r2SCAN meta-GGA run on Zr3Nb2Sn3 (P63/mcm, no. 193) finished: L* (CIELAB colour) = 77, colour parameter a* = 2, color parameter b* = 7, C*_ab = 7
r2SCAN meta-GGA run on Sr3Ag2Sn4 (C2/m, no. 12) finished: L* (CIELAB colour) = 74, colour parameter a* = -4, color parameter b* = 1, C*_ab = 4
r2SCAN meta-GGA run on V3Sn (Cmcm, no. 63) finished: L* (CIELAB colour) = 78, colour parameter a* = 0.00, color parameter b* = 2, C*_ab = 2
r2SCAN meta-GGA run on Sc4Rh2PtSn (R-3m) finished: L* (CIELAB colour) = 64, colour parameter a* = 12, color parameter b* = -4, C*_ab = 13